orthorhombic ZrFe₄SiGe (Cmmm)
functional: PBEsol+DMFT
electronic heat capacity coefficient γ: 44.534 mJ/(mol K²)

Ni2PtAl3 (P3m1), -1% biaxial strain in the (10-10) plane
functional: PBEsol+DMFT
electronic heat capacity coefficient γ: 8.418 mJ/(mol K²)

tetragonal YNbSn (P4/nmm)
functional: PBEsol+DMFT
electronic heat capacity coefficient γ: 10.332 mJ/(mol K²)

tetragonal TaRhAuZn (I-4m2)
functional: PBEsol+DMFT
electronic heat capacity coefficient γ: 10.052 mJ/(mol K²)